Simulation summary

1. Sr₂Ni₄Mg₃Zn₃ (#191): PET-OMat-S (machine-learned potential) unit cell volume (12 atoms) 226.3 Å³, volume per atom 18.86 Å³
2. rutile VO₂: SevenNet-0 (machine-learned potential) unit cell volume (6 atoms) 62.27 Å³, volume per atom 10.38 Å³
3. MgCd₂ZnS₄ (#156): GGA-PBEsol unit cell volume 182.5 Å³, number of formula units Z 1
4. K₂PtS₂ (#71): PET-OMat-S (machine-learned potential) unit cell volume 250.0 Å³, number of atoms in the cell 10, volume per atom 25.00 Å³
5. alpha-Sc: revTPSS unit cell volume 48.34 Å³, number of atoms in the cell 2
6. Al₃B₂As₅ (#44): MS0 unit cell volume 380.4 Å³, number of atoms in the cell 20
7. PtNiAl₂ (#31): GGA-PBE unit cell volume (8 atoms) 112.5 Å³, volume per atom 14.06 Å³
8. Ni4AlSi (Pmc21): r²SCAN unit cell volume 130.7 Å³, number of atoms in the cell 12
9. InAl2P3 (I-4m2): r²SCAN unit cell volume 265.0 Å³, number of atoms in the cell 12
10. TaSnSe₂ (#187): GGA-PBEsol unit cell volume 91.53 Å³, number of atoms in the cell 4, volume per atom 22.88 Å³
11. TaNbW₂S₈ (#25): r2SCAN+rVV10 unit cell volume 226.2 Å³, number of formula units Z 1, volume per atom 18.85 Å³
12. Pd₅AuC₂ (#5): HSE03 unit cell volume 215.6 Å³, number of formula units Z 2, volume per atom 13.47 Å³
13. WMo₂ (#69): r²SCAN unit cell volume (12 atoms) 188.9 Å³
14. CsCdAuS₂ (#67): RPBE unit cell volume (20 atoms) 661.4 Å³
15. hafnon (HfSiO₄): PET-OMat-S+D3(BJ) (machine-learned potential) unit cell volume (Z = 4) 259.6 Å³
16. HgSn₂As₂ (#166): r2SCAN+rVV10 unit cell volume (hexagonal axes) 369.9 Å³, number of formula units Z 3
17. ScNb₃O₆ (#182): r2SCANh unit cell volume 235.8 Å³, number of formula units Z 2
18. SrPtZn (#187): vdW-DF-C09 unit cell volume (Z = 1) 68.96 Å³
19. SrAg2Si2 (I4/mmm): r²SCAN unit cell volume (10 atoms) 202.1 Å³, volume per atom 20.21 Å³
20. CdZnAlIn₃O₈ (#160): DFT-LDA unit cell volume (hexagonal axes) 513.0 Å³, number of atoms in the cell 42
21. rock-salt BaTe: r²SCAN unit cell volume (8 atoms) 355.2 Å³
22. La₃Pd₄Cd₄ (#71): GGA-PBEsol unit cell volume 491.0 Å³, number of atoms in the cell 22
23. Li₂CoAlO₄ (#12): r2SCAN+U unit cell volume 127.7 Å³, number of formula units Z 2
24. MoW₃O₁₂ (#6): HISS unit cell volume 218.8 Å³, number of formula units Z 1, volume per atom 13.68 Å³
25. Co₂Ni₂SiGe (#6): GGA-PBEsol unit cell volume (12 atoms) 130.1 Å³
26. BaLaO₂ (#141): r²SCAN unit cell volume (Z = 4) 302.2 Å³, volume per atom 18.89 Å³
27. KRb₂Cu₃As₂ (#166): PET-MAD-S 1.6 (machine-learned potential) unit cell volume (hexagonal axes, 24 atoms) 643.8 Å³
28. Al4Sb3As (P-43m): PET-OMat-S+D3(BJ) (machine-learned potential) unit cell volume 219.6 Å³, number of formula units Z 1
29. BaIr₂BAs (#107): r²SCAN unit cell volume (10 atoms) 194.1 Å³
30. Ca2ZrVO6 (P4/mmm): GGA-PBEsol unit cell volume (Z = 1) 123.1 Å³
31. BiZnO₂F (#11): r2SCAN+rVV10 unit cell volume 143.2 Å³, number of formula units Z 2, volume per atom 14.32 Å³
32. LiTaO₂ (#194): LDA+U unit cell volume 73.43 Å³, number of formula units Z 2